HSE06 run on Sr₂CaTaO₆ (space group P2₁/c, monoclinic) finished: high-frequency dielectric constant = 10.6, optical refractive index = 3.26, refractive index anisotropy (Δn) = 0.953, optical reflectivity at photon energies below E_g = 0.282, electronic contribution to the polarizability = 26.1 Å³ per formula unit